Calculated properties

| compound | space group | functional | result |
|---|---|---|---|
| barium niobium oxide (Ba4Nb4O11) | No. 123 | DFT-r2SCAN | Ba 5d PDOS at E_F (states/eV/Ba atom) 0.053; Nb 4d PDOS at E_F (states/eV/Nb atom) 0.85; O 2p PDOS at E_F (states/eV/O atom) 0.045 |
| lanthanum manganese carbide (LaMnC) | No. 2 | DFT-r2SCAN | La 5d PDOS at E_F (states/eV/La atom) 0.30; La 4f PDOS at E_F (states/eV/La atom) 0.040; Mn 3d PDOS at E_F (states/eV/Mn atom) 0.37; C 2p PDOS at E_F (states/eV/C atom) 0.059 |
| sodium manganese uranium selenide (Na2Mn2USe6) | No. 12 | r²SCAN+rVV10 | Mn 3d PDOS at E_F (states/eV/Mn atom) 0.22; U 6d PDOS at E_F (states/eV/U atom) 0.030; U 5f PDOS at E_F (states/eV/U atom) 0.19; Se 4p PDOS at E_F (states/eV/Se atom) 0.21 |
| La3Zn4Si4 | Immm | DFT-r2SCAN | La 5d PDOS at E_F (states/eV/La atom) 0.73; La 4f PDOS at E_F (states/eV/La atom) 0.060; Zn 3d PDOS at E_F (states/eV/Zn atom) 0.010; Si 3p PDOS at E_F (states/eV/Si atom) 0.13 |
| Ta-Rh-Ir compound TaRhIr | No. 194 | DFT-r2SCAN | Ta 5d PDOS at E_F (states/eV/Ta atom) 0.44; Rh 4d PDOS at E_F (states/eV/Rh atom) 0.53; Ir 5d PDOS at E_F (states/eV/Ir atom) 0.75 |
| Y-Mg-Cu compound YMg9Cu3 | No. 12 | DFT-r2SCAN | Y 4d PDOS at E_F (states/eV/Y atom) 2.00; Cu 3d PDOS at E_F (states/eV/Cu atom) 0.083 |
| V-Fe-Ga compound V9Fe3Ga4 | No. 6 | DFT-r2SCAN | V 3d PDOS at E_F (states/eV/V atom) 0.81; Fe 3d PDOS at E_F (states/eV/Fe atom) 0.48; Ga 4s PDOS at E_F (states/eV/Ga atom) 0.013; Ga 4p PDOS at E_F (states/eV/Ga atom) 0.16 |
| magnesium nickel silicide (MgNi3Si2) | No. 194 | DFT-r2SCAN | Ni 3d PDOS at E_F (states/eV/Ni atom) 0.45; Si 3p PDOS at E_F (states/eV/Si atom) 0.30 |
| Hf2Au6In | C2/m | DFT-r2SCAN | Hf 5d PDOS at E_F (states/eV/Hf atom) 0.50; Au 5d PDOS at E_F (states/eV/Au atom) 0.048; In 5s PDOS at E_F (states/eV/In atom) 0.056; In 5p PDOS at E_F (states/eV/In atom) 0.13 |
| Sr2NiGa2 | C2/m | DFT-r2SCAN | Sr 4d PDOS at E_F (states/eV/Sr atom) 0.47; Ni 3d PDOS at E_F (states/eV/Ni atom) 0.58; Ga 4s PDOS at E_F (states/eV/Ga atom) 0.034; Ga 4p PDOS at E_F (states/eV/Ga atom) 0.73 |
| La-Co-Ag compound La5Co2Ag2 | No. 64 | DFT-r2SCAN | La 5d PDOS at E_F (states/eV/La atom) 0.89; La 4f PDOS at E_F (states/eV/La atom) 0.099; Co 3d PDOS at E_F (states/eV/Co atom) 0.45; Ag 4d PDOS at E_F (states/eV/Ag atom) 0.037 |
| La-Pd-Al compound La6Pd2Al | No. 71 | DFT-r2SCAN | La 5d PDOS at E_F (states/eV/La atom) 0.93; La 4f PDOS at E_F (states/eV/La atom) 0.11; Pd 4d PDOS at E_F (states/eV/Pd atom) 0.12; Al 3p PDOS at E_F (states/eV/Al atom) 0.33 |
| Sr-Mg-Ag compound SrMg5Ag2 | No. 71 | DFT-r2SCAN | Sr 4d PDOS at E_F (states/eV/Sr atom) 0.98; Ag 4d PDOS at E_F (states/eV/Ag atom) 0.029 |
| Ba-Au-Al compound Ba3Au2Al2 | No. 71 | DFT-r2SCAN | Ba 5d PDOS at E_F (states/eV/Ba atom) 0.81; Au 5d PDOS at E_F (states/eV/Au atom) 0.056; Al 3p PDOS at E_F (states/eV/Al atom) 0.54 |
| Sr-Co-Zn-Ga compound SrCoZn2Ga | No. 123 | DFT-r2SCAN | Sr 4d PDOS at E_F (states/eV/Sr atom) 0.37; Co 3d PDOS at E_F (states/eV/Co atom) 0.76; Zn 3d PDOS at E_F (states/eV/Zn atom) 0.004; Ga 4s PDOS at E_F (states/eV/Ga atom) 0.008; Ga 4p PDOS at E_F (states/eV/Ga atom) 0.22 |
| Ca-Rh-Al compound CaRh2Al8 | No. 55 | DFT-r2SCAN | Ca 3d PDOS at E_F (states/eV/Ca atom) 0.14; Rh 4d PDOS at E_F (states/eV/Rh atom) 0.12; Al 3p PDOS at E_F (states/eV/Al atom) 0.12 |
| Ni14CuAl | Amm2 | DFT-r2SCAN | Ni 3d PDOS at E_F (states/eV/Ni atom) 1.08; Cu 3d PDOS at E_F (states/eV/Cu atom) 0.18; Al 3p PDOS at E_F (states/eV/Al atom) 0.22 |
| Eu2Zn2As3 | C2/m | DFT-r2SCAN | Eu 5d PDOS at E_F (states/eV/Eu atom) 0.095; Eu 4f PDOS at E_F (states/eV/Eu atom) 0.26; Zn 3d PDOS at E_F (states/eV/Zn atom) 0.003; As 4s PDOS at E_F (states/eV/As atom) 0.010; As 4p PDOS at E_F (states/eV/As atom) 0.082 |
| V6MnGa5 | Cmmm | DFT-r2SCAN | V 3d PDOS at E_F (states/eV/V atom) 0.46; Mn 3d PDOS at E_F (states/eV/Mn atom) 0.51; Ga 4s PDOS at E_F (states/eV/Ga atom) 0.010; Ga 4p PDOS at E_F (states/eV/Ga atom) 0.096 |
| Pt2Ag5Au5 | C2/m | DFT-r2SCAN | Pt 5d PDOS at E_F (states/eV/Pt atom) 0.28; Ag 4d PDOS at E_F (states/eV/Ag atom) 0.048; Au 5d PDOS at E_F (states/eV/Au atom) 0.070 |
| Sr-In-Bi compound SrIn3Bi2 | No. 12 | r²SCAN+rVV10 | Sr 4d PDOS at E_F (states/eV/Sr atom) 0.18; In 5s PDOS at E_F (states/eV/In atom) 0.10; In 5p PDOS at E_F (states/eV/In atom) 0.22; Bi 6s PDOS at E_F (states/eV/Bi atom) 0.030; Bi 6p PDOS at E_F (states/eV/Bi atom) 0.22 |
| Ti2V2Mo | C2/m | DFT-r2SCAN | Ti 3d PDOS at E_F (states/eV/Ti atom) 1.16; V 3d PDOS at E_F (states/eV/V atom) 1.23; Mo 4d PDOS at E_F (states/eV/Mo atom) 0.60 |
| ScSe2S | No. 63 | r²SCAN+rVV10 | Sc 3d PDOS at E_F (states/eV/Sc atom) 0.026; Se 4p PDOS at E_F (states/eV/Se atom) 0.22; S 3p PDOS at E_F (states/eV/S atom) 0.022 |
| Nb-V-Pd compound NbVPd4 | No. 47 | DFT-r2SCAN | Nb 4d PDOS at E_F (states/eV/Nb atom) 0.97; V 3d PDOS at E_F (states/eV/V atom) 1.23; Pd 4d PDOS at E_F (states/eV/Pd atom) 0.28 |